Calculated properties

At the PET-OMat-S (machine-learned potential) level, hexagonal FeB (P-6m2) shows a volume of the conventional unit cell of 16.21 Å³, a number of formula units Z of 1 and a volume per atom of 8.104 Å³.